r2SCAN, Reuss's bound, as under hydrostatic pressure run on smithsonite (ZnCO3) (R-3c) finished: bulk modulus = 130 GPa [measured: bulk modulus = 124 GPa]
DFT-r2SCAN run on orthorhombic Ca4 Cu3 Rh1 (Pmm2) finished: bulk modulus = 43 GPa
r2SCAN+rVV10 run on tetragonal Ga1 Sb2 Tl1 Zn1 (P4bm), ISPIN = 1 finished: bulk modulus = 51 GPa
HSE12 run on cubic O4 Pb1 Zn2 (Fd-3m) finished: bulk modulus = 162 GPa